DFT results

Q: What does DFT-r2SCAN give for orthorhombic CoNb$_3$Ta$_5$ (Imm2)?
A: The conventional cell volume (18 atoms) is 308.0 Å³.

Q: What does DFT (LDA) give for orthorhombic Al$_2$Zn$_2$Y (Fmmm)?
A: The unit-cell volume (Z = 4) is 344.4 Å³.

Task: estimate the HSE06+D3 result for triclinic Re$_7$InTe$_8$Se$_8$Cl$_{32}$ (P1).
Answer: unit-cell volume (Z = 1) 1530 Å³ and volume per atom 27.32 Å³

Q: What does HISS give for monoclinic In$_2$Ag$_2$Se$_3$S (Pm)?
A: The unit cell volume (8 atoms) is 219.2 Å³.

Task: estimate the DFT-r2SCAN result for CePtGe (Pnma).
Answer: unit cell volume 249.4 Å³ and number of atoms in the cell 12

Task: estimate the MACE-MPA-0 (machine-learned potential) result for trigonal SnTi$_2$HfO$_8$ (P3m1).
Answer: cell volume V 330.9 Å³ and number of atoms in the cell 12

Q: What does DFT-r2SCAN give for monoclinic CuPd (C2/m)?
A: The unit cell volume (8 atoms) is 106.1 Å³.

Task: estimate the DFT-r2SCAN result for Ca3PdAu2Sn3 (P-62m).
Answer: unit-cell volume 208.5 Å³ and number of atoms in the cell 9

Q: What does MACE-MPA-0 (machine-learned potential) give for monoclinic SnGe$_6$Pb (Pm)?
A: The volume of the unit cell is 215.1 Å³, the number of formula units Z is 1 and the volume per atom is 26.89 Å³.

Task: estimate the MS-B86bl result for monoclinic VH$_4$O$_2$ICl (Cm) (remark: not the ground state; doubtful: it relaxed to a cell whose proportions differ from the given one's by over 8%).
Answer: volume of the conventional unit cell (Z = 2) 315.2 Å³ and volume per atom 17.51 Å³

Task: estimate the PET-OMat-S (machine-learned potential) result for matlockite-type BaFCl (P4/nmm).
Answer: conventional cell volume (6 atoms) 145.9 Å³

Q: What does PET-MAD-S 1.6 (machine-learned potential) give for monoclinic TlLa$_5$SeS$_3$ (Cm)?
A: The unit-cell volume (20 atoms) is 557.8 Å³ and the volume per atom is 27.89 Å³.

Task: estimate the DFT-r2SCAN result for orthorhombic SnHfSe$_3$ (Pnma).
Answer: volume of the unit cell (20 atoms) 562.6 Å³

Q: What does PET-OMAD-S+D3(BJ) (machine-learned potential) give for Cd3ZnSe4 (Pc)?
A: The unit cell volume is 411.8 Å³ and the number of atoms in the cell is 16.

Q: What does rSCAN give for SrPbTi2O6 (P4/mmm)?
A: The conventional cell volume is 120.1 Å³ and the number of formula units Z is 1.

Q: What does HSEsol give for PtPdSi (F-43m)?
A: The volume of the unit cell is 178.9 Å³ and the number of atoms in the cell is 12.